First-principles data

According to r²SCAN, Al2 Co1 Hf1 in No. 63 has an unscreened plasma energy of the conduction electrons of 3.92 eV, a smallest eigenvalue of the unscreened plasma frequency tensor of 2.80 eV, an energy of the lowest plasmon mode of 18.00 eV, a solar absorptance αs (opaque) of 44 %, a T_lum (film thickness 10 nm) of 22 % and a bandwidth of hyperbolic dispersion of 0.00 eV.